First-principles data

YPdCuSi2 in I-4m2 / r2SCAN / hyperbolic spectral bandwidth Δ(ħω) 0.00 eV / average interband ε₂ between 800 and 2500 nm 21
Zn2GeSe4 in #82 / r2SCAN / ab-plane hole mass 0.57 mₑ / mh* (∥ c) 0.77 mₑ
Sc2Nb2C3 in C2/m / r2SCAN / interband imaginary permittivity ε″ at 0.5 eV 24 / interband imaginary permittivity ε″ at 0.75 eV 29 / interband imaginary permittivity ε″ at 1 eV 25 / interband imaginary permittivity ε″ at 1.25 eV 20 / interband imaginary permittivity ε″ at 1.5 eV 17 / interband imaginary permittivity ε″ at 2 eV 13
ZrNiPdAl in #186 / r2SCAN / real part ε1 of the complex permittivity for 633 nm light 8.7 / optical dielectric constant (imaginary part, 633 nm) 12
Fe7Pt2Co5 in P4/mmm / PBEsol / net magnetic moment μ 2.02 μB per atom
K2SrCr2O8 in R-3m / r2SCAN / heat of formation -2.35 eV per atom
Mg2PdIn in #123 / PBEsol / free-carrier plasma energy in the c direction 7.659 eV / ρ0λ averaged over transport directions 10.15 10⁻¹⁶ Ω m² / basal-plane resistivity scaling figure of merit (ρ0λ) 10.53 10⁻¹⁶ Ω m² / out-of-plane (c-axis) ρλ product 9.481 10⁻¹⁶ Ω m² / polycrystalline Poisson's ratio ν (Hill average) 0.353 / longitudinal sound speed in the polycrystalline material 4.178 km/s
Hg2As3Br in #15, oxygen replacing bromine (OBr) / r2SCAN+rVV10 with HSE06 band edges / (+/−) CTL above the VBM 1.05 eV / (+/−) CTL below the CBM 0.41 eV
TlIn2GaSe4 in #23 / r2SCAN+rVV10 / mean atomic volume 26.6 Å3/atom
GaSi2HS in R3m / r2SCAN+rVV10 / exfoliation energy (E_exf) 12.8 meV Å⁻² / exfoliation energy 31 meV atom⁻¹ / ΔV_vac across the monolayer 0.56 eV / overall nucleus-to-nucleus thickness of the 2D sheet 5.67 Å / strain ε of the layer when freed from the bulk 0.0 %
Sc2Mg2Co in #139 / r2SCAN (remark: metallic, and in good metals electrons carry most of the heat) / B/G ratio 1.39 / longitudinal wave speed cL 5.99 km/s / transverse acoustic velocity 3.63 km/s / Debye velocity 4.01 km/s / ΘD 438 K / amorphous limit of the lattice thermal conductivity 0.99 W/(m·K)
Sr4As2O in #139, sulfur replacing arsenic (SAs) / HSE06 / (+/0) CTL above the VBM 1.83 eV / (+/0) CTL below the CBM 0.00 eV
Co2N in #136 / r2SCAN (remark: doubtful: two programs disagree under PBEsol) / optical extinction coefficient at a wavelength of 589 nm 3.972 / RI at 193 nm 0.736 / optical extinction coefficient at a wavelength of 193 nm 1.464
wurtzite GaP in P63mc, at 6 GPa / HSE06 / electron band mass 0.30 mₑ [experiment: GaP (F-43m): electron mass = 0.25 m_e (n-type, cyclotron mass, B along [100], pulsed-field cyclotron resonance)]
Mg8Cd15BeSe16S8 in #1 / HSEsol / heat of formation -0.99 eV per atom
ordered Hf0.5Zr1.5Rh in #99 / r2SCAN / bulk modulus B 145 GPa
Sr2Bi2O2Se3 in #12, electrons as charge carriers / r2SCAN + SOC (remark: The undoped crystal's own electrons and holes change the coefficient by 10 μV/K or more up to 10¹⁸ per cm³ at 900 K, and the second set's often at heavier doping and lower temperature too. Those values hang on the gap, and on giving electrons and holes the same relaxation time. r2SCAN usually makes a gap too narrow. HSE06 gives these bands a gap of 1.24 eV) / absolute Seebeck coefficient S(T = 900 K) at doping level N = 1e+18 cm⁻³ -577 uV/K / absolute Seebeck coefficient S(T = 900 K) at doping level N = 1e+19 cm⁻³ -475 uV/K / absolute Seebeck coefficient S(T = 900 K) at doping level N = 1e+20 cm⁻³ -280 uV/K / absolute Seebeck coefficient S(T = 900 K) at doping level N = 1e+21 cm⁻³ -103 uV/K
Tb(SeO3)Cl in #62 / r2SCAN / Vzz at the Se nucleus -36.1 ×10²¹ V/m² / asymmetry parameter of the electric field gradient at Se 0.17 / Vzz at the Cl nucleus 5.17 ×10²¹ V/m² / asymmetry parameter of the electric field gradient at Cl 0.34 / Cl NQCC (absolute value) 10.2 MHz / highest pure quadrupole resonance frequency of chlorine 5.20 MHz
Ga4N3As in P3m1, +3% uniaxial strain along [1-100], other dimensions held / r2SCAN / mean distance to the closest neighbouring atom 2.014 Å / distance from arsenic to the closest atom in its first coordination shell 2.301 Å / maximum distance from As to its first-shell neighbors 2.479 Å
cubic BaF2(110) on monoclinic BaBiO3(111) / r2SCAN+rVV10 / interfacial work of separation 0.694 J/m2 / shortest film–substrate distance 2.54 Å / interface dipole (ID) -1.89 eV
CaNpTcO6 in #163 / r2SCAN / energy above the convex hull 38 meV atom⁻¹ / E_coh 6.00 eV per atom / theoretical density 6.28 g/cm3 / heat of formation with spin-orbit effects included -2.726 eV per atom
Hf4Fe3Pd in Pmmm / r2SCAN / 5d-projected electron count per Hf site in the occupied bands 3.1 / band center ε_5d − EF of occupied Hf states -2.36 eV / 3d-projected electron count per Fe site in the occupied bands 6.9 / band center ε_3d − EF of occupied Fe states -1.60 eV / 4d-projected electron count per Pd site in the occupied bands 9.1 / band center ε_4d − EF of occupied Pd states -4.32 eV
wurtzite-stannite Ag2HgSnSe4 / r2SCAN+rVV10 / absorption cross section per unit volume of a small sphere in water from 400 to 700 nm 7.9 μm²/μm³ / absorption cross section per unit volume of a small sphere in water from 700 to 1350 nm 2.6 μm²/μm³
Pd2AgZn6 in P-62m / r2SCAN+SOC / density of electronic states g(E) within roughly 0.2 eV on either side of the Fermi level 0.265 states/eV per atom